First-principles data

formula & space group & case & method & remark & result & expt. \\
\hline
CaF2 & Fm-3m & Na on Ca's site next to O on F's site & HSE06 & - & total magnetic moment in charge state +2 0 μ_B; total magnetic moment in charge state -1 1 μ_B; total magnetic moment in charge state -2 0 μ_B & - \\
Sb4AsTe7 & P-3m1 & - & r²SCAN+rVV10 & - & formation energy per atom -0.1 eV/atom & - \\
orthorhombic LaAuOS & #67 & - & LDA & - & CBM effective mass 0.29 m_e & - \\
LaScTe3 & Pnma & - & r²SCAN+rVV10 & - & K$_0$ 50 GPa & - \\
Ba4IrAg & C2/c & - & r2SCAN & - & Ba 5p PDOS per atom integrated over occupied states 6.0; Ba 5p-band center vs. E$_F$ (occupied states) -14.25 eV; Ir 5d PDOS per atom integrated over occupied states 8.9; Ir 5d-band center vs. E$_F$ (occupied states) -1.98 eV; Ag 4d PDOS per atom integrated over occupied states 9.9; Ag 4d-band center vs. E$_F$ (occupied states) -4.92 eV & - \\
Pt2AgCuAl6 & P3m1 & - & LDA & - & D(E) averaged from about 0.2 eV below to about 0.2 eV above E$_F$ 0.212 states/eV per atom & - \\
cubic Sr$_2$Ir & #225 & - & r2SCAN & - & temperature coefficient of resistivity at room temperature 0.34 % per K; volume resistivity at 77 K 9.5 micro-ohm cm; 300 K resistivity of a 8 nm line along the most conductive of the three axes 56 micro-ohm cm; current-weighted electron mean free path at room temperature 4.5 nm; Drude relaxation time at room temperature 9.9 fs; electronic thermal conductivity from the Wiedemann–Franz law at room temperature 17 W m-1 K-1 & - \\
Ca3Ge2P4 & P21/c & (010) surface, ending in Ca2P over P & r2SCAN & - & surface energy σ 0.9 J/m2 & - \\
tetragonal Ga$_2$SiS & #122 & - & r²SCAN+D4 & - & lowest q = 0 optical phonon frequency ν$_{opt}$ (minus sign if imaginary) 84.92 cm^-1; orientationally averaged electronic relative permittivity ε$_r$,∞ 10.18; polarization-averaged long-wavelength refractive index 3.190 & - \\
monoclinic Cu(O$_2$)F$_2$ & #12 & - & r²SCAN+rVV10 & - & cell volume per atom 13 Å³/atom & - \\
orthorhombic LaC$_6$N$_9$ & #63 & - & r2SCAN & - & shear modulus μ 13.6 GPa; Young's modulus E 35.3 GPa; Poisson's ratio ν 0.30; calculated density 2.31 g/cc; bulk modulus under hydrostatic loading 20.7 GPa; universal anisotropic index 2.9 & - \\
tetragonal Ti$_4$IrAu & #123 & - & PBEsol & doubtful: the average over energy may be far from the value at the Fermi level itself, and can even change the other way & D(E) averaged from about 0.2 eV below to about 0.2 eV above E$_F$ 0.499 states/eV per atom & - \\
hexagonal ScCo$_2$Ga$_3$ & #191 & - & r2SCAN & - & ε$_1$ at 633 nm -0.81; imaginary part of the dielectric constant at a wavelength of 633 nm 18 & - \\
orthorhombic Sr$_5$In$_2$P$_6$ & #55 & - & r²SCAN+rVV10 & - & stiffness matrix element C$_{44}$ 33.6 GPa; stiffness matrix element C$_{55}$ 33.0 GPa; stiffness matrix element C$_{66}$ 36.4 GPa & - \\
NiAs-type MoN & - & +5.4% [11$\bar{2}$0]/[1$\bar{1}$00] shear strain & MS2 & - & computed energy band gap 0.0 eV & unstrained MoN (hexagonal, ordered, P63mc): band gap 0 eV (a metal, no gap) \\
Ti6Zn5In & Immm & - & r2SCAN & - & K$_0$ 112 GPa & - \\
cubic LaRhP & #198 & - & r2SCAN & - & interband contribution to ε$_2$ at 0.5 eV 41; interband contribution to ε$_2$ at 0.75 eV 29; interband contribution to ε$_2$ at 1 eV 20; interband contribution to ε$_2$ at 1.25 eV 17; interband contribution to ε$_2$ at 1.5 eV 25; interband contribution to ε$_2$ at 2 eV 23 & - \\
rhombohedral NaAgPbCdCl$_6$ & #146 & - & PBEsol & doubtful & hole eff. mass (directional harmonic avg.) 4.576 m_e & - \\
monoclinic ordered Sr$_{0.5}$Ca$_{0.5}$SnTe$_2$ & #10 & - & r²SCAN+rVV10 & - & shear modulus μ 25.0 GPa; Young's modulus E 62.5 GPa; Poisson's ratio ν 0.25; calculated density 5.41 g/cc; bulk modulus under hydrostatic loading 41.9 GPa; universal anisotropic index 1.9 & - \\
rhombohedral ordered In$_{0.25}$Al$_{0.75}$P$_{0.25}$Sb$_{0.75}$ & #160 & - & PBEsol & without LO-TO splitting & maximum zone-center phonon frequency (no LO-TO splitting) 358 cm^-1 & - \\
Hf-terminated SrHfO$_3$(101) with a Pt(111) overlayer & - & - & r²SCAN+rVV10 with HSE06 band edges & - & n-type Schottky barrier height 3.47 eV & - \\
orthorhombic Ca$_2$InAsN$_4$ & #31 & - & a calculation of effective masses (r²SCAN on HSE06's structure, without spin-orbit coupling) & - & splitting between the top two valence bands at the VBM 0.25 eV & - \\
diopside (CaMgSi$_2$O$_6$) & - & (001) surface plane, half a layer of O termination above O, from the bulk band edges & r2SCAN & - & conduction band minimum below the vacuum level 1.6 eV & - \\
orthorhombic KCu$_2$NbSe$_4$ & #40 & Va$_\text{Se}$ center, Wyckoff position 4b at (0.25, 0.29, 0.49), most favourable chemical potential limit for the defect & r²SCAN+rVV10 with HSE06 band edges & further charges may be stable & formation energy in the +2 charge state with the Fermi level at the valence band maximum 2.09 eV; formation energy in the +1 charge state with the Fermi level at the valence band maximum 1.86 eV; formation energy in the 0 charge state with the Fermi level at the valence band maximum 2.76 eV; formation energy in the -1 charge state with the Fermi level at the valence band maximum 4.82 eV & - \\
NiAgAl2 & P4/mmm & - & r2SCAN & - & formation energy per atom -0.3 eV/atom & - \\
monoclinic PdSb & #11 & - & r2SCAN & - & ⟨q$_{Bader}$⟩(Pd) -0.41 e; ⟨q$_{Bader}$⟩(Sb) 0.41 e & - \\
trigonal ordered MoSe$_{0.5}$S$_{1.5}$ & #156 & - & r²SCAN+rVV10 & - & distance to the convex hull 7 meV/atom; E$_{coh}$ 4.91 eV/atom; calculated density 5.44 g/cc & - \\
monoclinic XeC$_2$O$_4$F$_2$ & #12 & - & v2-sregTM & - & computed energy band gap 3.4 eV & - \\
tetragonal Ti$_2$Sn & #139 & (001) surface plane, thickness t = 4.5 Å & r²SCAN+SOC & - & work function φ 3.4 eV & - \\
monoclinic Rh$_2$Pt$_8$Ag & #12 & - & r2SCAN & - & net magnetic moment μ 0.4 μB per atom & - \\
V3Mo(PO4)6 & P1 & - & r²SCAN+U and HSE06 & signs depend on the cell's orientation & d$_{31}$ 1.6 pC/N; d$_{32}$ 0.2 pC/N; d$_{33}$ 0.0 pC/N; d$_{34}$ -0.1 pC/N; d$_{35}$ -1.1 pC/N; d$_{36}$ -0.4 pC/N & - \\
Janus SnSSe & #156 & - & r²SCAN+D3(BJ) & - & cell length a 3.743 angstrom; c-axis lattice parameter 6.084 angstrom; calculated density 5.169 g/cc; nearest-neighbor distance averaged over all atoms 2.628 angstrom; min. Sn–1NN distance 2.600 angstrom; first-shell Sn bond distance (max.) 2.683 angstrom & - \\